DFT results

Re(NH3)2O(OH)2·2H2O [P-1] by HSE06+D3 (remark: the magnetic order is undecided) => net magnetic moment μ 0.05 μ_B/atom
Li3Ni5O10 [P1] by r²SCAN+U => net magnetic moment μ 0.00 μ_B/atom
monoclinic double perovskite strontium gadolinium tantalate by r²SCAN+rVV10 (remark: the magnetic order is undecided) => net magnetic moment μ 0.70 μ_B/atom
Fe2O6SnTl [P1] by r²SCAN+U => net magnetic moment μ 0.10 μ_B/atom
CsFe3(SeO3)2F6 [P-3m1] by r²SCAN+U => net magnetic moment μ 0.28 μ_B/atom
Bi2Na3PuTe6 [C2/m] by r²SCAN+rVV10 => net magnetic moment μ 0.42 μ_B/atom
Sc8Zr16AuC20SCl6 [P3m1] by DFT-r2SCAN => net magnetic moment μ 0.00 μ_B/atom
NTaTi [P3m1] by DFT-PBEsol => net magnetic moment μ 0.00 μ_B/atom
CoIrO4 [Cmmm] by r²SCAN+U => net magnetic moment μ 0.32 μ_B/atom
Mn6NiBi2 [P-62m] by HSE03 (remark: doubtful) => net magnetic moment μ 0.05 μ_B/atom
AuV [P4/nmm] by r²SCAN+SOC => net magnetic moment μ 0.44 μ_B/atom
CrGe7Ni8O48Te8 [C2] by r²SCAN+U (remark: the magnetic order is undecided) => net magnetic moment μ 0.03 μ_B/atom
Ge3LaMn [Cmmm] by DFT-r2SCAN => net magnetic moment μ 0.00 μ_B/atom
KPu2SnCl8 [P2/m] by r²SCAN+U => net magnetic moment μ 0.92 μ_B/atom
CrFe5Tl2 [I4/mmm] by DFT (LDA) => net magnetic moment μ 1.28 μ_B/atom
F11K3Li2Ti2 [Pmma] by r²SCAN+U (remark: the magnetic order is undecided) => net magnetic moment μ 0.06 μ_B/atom
Sr8Y3Cu8RhNb4O32 [P1] by r²SCAN+U => net magnetic moment μ 0.04 μ_B/atom
GaMg2NiO6 [R3], +1% biaxial strain parallel to (0001) by GAM => net magnetic moment μ 0.10 μ_B/atom
Co3MnNi3Pd [Amm2] by DFT-r2SCAN => net magnetic moment μ 1.44 μ_B/atom
N5Ti3 [I4/m] by DFT-r2SCAN => net magnetic moment μ 0.00 μ_B/atom
IrNiSi4 [P4/mmm] by DFT-r2SCAN => net magnetic moment μ 0.00 μ_B/atom
NaMgPuCl6 [P-31c] by r²SCAN+rVV10 => net magnetic moment μ 0.56 μ_B/atom
Ba2CuF7 [C2/c] by DFT-r2SCAN => net magnetic moment μ 0.00 μ_B/atom
VPtGa [Cmcm], -4.5% uniaxial strain along [010], other dimensions held by DFT-PBEsol => net magnetic moment μ 0.00 μ_B/atom